Calculated properties

Q: What does DFT-LDA give for Ag2Zn2InGa (space group Pm)?
A: The DOS near EF (about ±0.4 eV) is 0.297 states/eV per atom.

Q: What does r2SCAN meta-GGA give for La2Ag3Sn6 (space group Cmcm)?
A: The closest Ag–Sn contact distance is 2.72 Å and the closest La–Sn contact distance is 3.37 Å.

Task: estimate the r2SCAN meta-GGA result for a Ba3MoO6(11-3) slab (space group P21/c).
Answer: valence band maximum below the vacuum level 5.2 eV

As measured, ZrSiO4 (I41/amd) has a thermal conductivity of 5.02 W/(m K) (zircon, ceramic, 298 K).
Task: estimate the Boltzmann equation in PBEsol result for zirconium silicate (space group I41/amd) (temperature: 300, grain: 20).
Answer: average lattice thermal conductivity at 300 K from the Boltzmann transport equation (PBEsol) 20.55 W/(m K), lowest directional κL at 300 K from the PBEsol phonon Boltzmann transport equation 19.23 W/(m K), lattice thermal conductivity anisotropy κ_max/κ_min at 300 K (PBEsol, BTE) 1.20, mean relative phonon linewidth at 300 K (BTE, PBEsol) 0.94 %, fraction of lattice thermal conductivity due to wave-like tunneling at 300 K from the Boltzmann transport equation with PBEsol 2.09 % and orientation-averaged lattice thermal conductivity κ_lat including grain-boundary scattering (d = 20 nm, T = 300 K, PBEsol-BTE) 7.19 W/(m K)

Task: estimate the r2SCAN meta-GGA result for chromium nitride (space group P63/mmc).
Answer: VB1–VB2 splitting in the spin channel of the VBM 0.00 eV

Task: estimate the r2SCAN meta-GGA result for Cu2SiS3 (space group Cmc21).
Answer: coefficient of thermal expansion (CTE) in the a direction at 300 K 12.1 ppm/K, b-axis CTE at 300 K 13.0 ppm/K and coefficient of thermal expansion (CTE) in the c direction at 300 K 8.7 ppm/K

Task: estimate the r2SCAN meta-GGA result for Yb6RuO12 (space group R-3).
Answer: average Bader charge of Yb 2.18 e, average Bader charge of Ru 2.15 e and average Bader charge of O -1.27 e

Task: estimate the HSE06 hybrid DFT result for Mg8Sc8Sn8PN23 (space group P1).
Answer: a 8.089 Å, b 8.109 Å and length of lattice vector c 10.55 Å

Task: estimate the HSE06 hybrid DFT result for LaAu2Cd2 (space group I4/mmm) (in the LaAu2Zn2 lattice).
Answer: DOS near EF (about ±0.2 eV) 0.505 states/eV per atom, G_VRH 22.21 GPa, Young's modulus E in the Hill approximation 63.03 GPa, single-crystal elastic constant C11 133.4 GPa, single-crystal elastic constant C12 114.0 GPa and single-crystal elastic constant C13 135.7 GPa

Q: What does r2SCAN+rVV10 with HSE06 band edges give for Ba2CaWO6(112) covered by AlSb(110)?
A: The barrier height for holes going from AlSb to Ba2CaWO6 is 3.42 eV and the barrier height for electrons going from Ba2CaWO6 to AlSb is 0.73 eV.

Q: What does r2SCAN+rVV10 give for Cs3Tb3PuS8 (space group R-3m)?
A: The fully spin-polarised energy range at the top of the valence band is 0.42 eV and the width of the fully spin-polarized energy window above the CBM is 1.14 eV.

Q: What does r2SCAN+SOC give for n-type conduction in gallium(III) telluride (space group Cc) (remark: The undoped crystal's own electrons and holes change the coefficient by 10 μV/K or more up to 10¹⁸ per cm³ at 900 K, and the second set's often at heavier doping and lower temperature too. Those values hang on the gap, and on giving electrons and holes the same relaxation time. r2SCAN usually makes a gap too narrow. HSE06 gives these bands a gap of 1.15 eV)?
A: The 300 K Seebeck coefficient when doped to 1e+18 carriers per cubic centimeter is -459 μV K⁻¹, the 300 K Seebeck coefficient when doped to 1e+19 carriers per cubic centimeter is -269 μV K⁻¹, the 300 K Seebeck coefficient when doped to 1e+20 carriers per cubic centimeter is -116 μV K⁻¹ and the 300 K Seebeck coefficient when doped to 1e+21 carriers per cubic centimeter is -49 μV K⁻¹.

Q: What does r2SCAN+rVV10 give for monolayer Bi2Te3 on TaS2?
A: The unrelaxed separation energy per unit area is 0.277 J m⁻², the vertical separation dz at the interface is 3.34 Å, the work function Φ of the contact is 6.13 eV and the vacuum level shift on adding the 2D layer is -0.636 eV.

Task: estimate the r2SCAN meta-GGA result for TiZn15 (space group P-6m2).
Answer: wavelength of the reflectance dip 420 nm and reflectance at the local minimum of the reflection spectrum 70 %

Task: estimate the r2SCAN+rVV10 result for CaLa2ScSe4 (space group P2/m).
Answer: elastic stiffness constant C11 119 GPa, elastic stiffness constant C12 34.7 GPa, elastic stiffness constant C13 59.2 GPa, elastic stiffness constant C22 118 GPa, elastic stiffness constant C23 60.2 GPa and elastic stiffness constant C33 102 GPa

Task: estimate the HSE06 hybrid DFT result for SnHg3Se4 (space group I-42m) (-1% uniaxial strain along [100]).
Answer: average volume per atom 32 Å^3/atom

Task: estimate the HSE06+SOC result for holes in the valence band of KCdSb (space group P4/nmm).
Answer: peak relaxation-time-normalized power factor at 600 K with S at least 100 μV K⁻¹ in absolute value 14 ×10¹⁰ W/(m K² s) and peak relaxation-time-normalized power factor at 900 K with S at least 100 μV K⁻¹ in absolute value 31 ×10¹⁰ W/(m K² s)

Q: What does HSE06 hybrid DFT give for Cs5UO6 (space group C2/m)?
A: The magnitude of the largest O magnetic moment within atomic spheres is 0.15 μB.

Q: What does r2SCAN meta-GGA give for BaSiSb2O8 (space group C2/m) (on the lattice of BaSiP2O8)?
A: The effective mass of electrons is 0.43 m₀.

Q: What does r2SCAN meta-GGA give for Y2Cu2Sn (space group Immm)?
A: The electron occupation of the 4d subshell per yttrium atom is 2.1, the band center ε_4d − EF of occupied Y states is -2.06 eV, the electron occupation of the 3d subshell per copper atom is 9.7, the band center ε_3d − EF of occupied Cu states is -3.41 eV, the electron occupation of the 5s subshell per tin atom is 1.4 and the band center ε_5s − EF of occupied Sn states is -7.94 eV.

Task: estimate the r2SCAN shifted to the HSE06 gap result for Lu2Ti4O11 (space group C2/c).
Answer: refractive index extrapolated to infinite wavelength 2.17, ε∞ 4.70, index of refraction at 589 nm 2.23, birefringence in the long-wavelength limit 0.119, birefringence value (Δn) at λ = 589 nm 0.132 and Abbe value 27

Q: What does r2SCAN meta-GGA give for Sr2(CN2)ICl (space group Cm)?
A: The electron occupation of the 3p subshell per chlorine atom is 5.8 and the occupied Cl 3p band center relative to the valence band maximum is -1.86 eV.

Q: What does r2SCAN meta-GGA give for MgZr7 (space group Fm-3m)?
A: The closest Mg–Zr contact distance is 3.20 Å and the minimum Zr–Zr interatomic distance is 3.20 Å.

Q: What does r2SCAN meta-GGA give for ZnBeS2 (space group Pmn21) (remark: signs depend on the cell's orientation)?
A: The electronic contribution to the Pockels coefficient r42 is -0.87 pm/V, the electronic contribution to the Pockels coefficient r23 is -0.85 pm/V, the electronic contribution to the Pockels coefficient r51 is 0.78 pm/V, the electronic contribution to the Pockels coefficient r13 is 0.79 pm/V and the electronic contribution to the Pockels coefficient r33 is 0.01 pm/V.